First-principles data

Q: What does r²SCAN with independent particles and HSE06's gap give for AgNbMoO6 in P-421m, no. 113 (gap: HSE06, wavelength: 589, thickness: 500)?
A: The polarization-dependent absorption edge shift is 0.04 eV, the absorption coefficient at 589 nm is 0.00 per μm, the ion-clamped dielectric constant within the independent-particle approximation (IPA) is 5.73 and the reciprocal dispersive power is 12.9.

Q: What does r²SCAN with independent particles and G0W0's gap give for Tc5ZnGa3Si6 in P1, no. 1 (gap: G0W0, wavelength: 589, thickness: 500)?
A: The polarization-dependent absorption edge shift is 0.20 eV, the absorption coefficient at 589 nm is 34.03 per μm, the theoretical maximum solar cell efficiency for a film 500 nm thick is 15.3 % and the ion-clamped dielectric constant within the independent-particle approximation (IPA) is 23.70.

Task: estimate the r²SCAN with independent particles and G0W0's gap result for hexagonal perovskite Ba5Ta4O15 (gap: G0W0, wavelength: 589, thickness: 500).
Answer: polarization-dependent absorption edge shift 0.06 eV, absorption coefficient at 589 nm 0.00 per μm, ion-clamped dielectric constant within the independent-particle approximation (IPA) 4.10 and reciprocal dispersive power 40.7

Q: What does an independent-particle absorption spectrum (r²SCAN, shifted to HSE06's gap) give for CaThV2O8 in I-4m2, no. 119?
A: The polarization-dependent absorption edge shift is 0.21 eV, the absorption coefficient at 589 nm is 0.00 per μm, the Δn at 589 nm is 0.182 and the theoretical absorption onset offset E_onset − Eg is 0.21 eV.